Calculated properties

compound  symmetry  functional  result
Y₂Mo₄O₁₅ (yttrium molybdenum oxide)  P2₁/c  SCAN  volume of the unit cell 662.8 Å³; number of atoms in the cell 42; volume per atom 15.78 Å³
La₂GaN₃ (lanthanum gallium nitride)  C2/c  PBEsol  unit cell volume (Z = 8) 728.4 Å³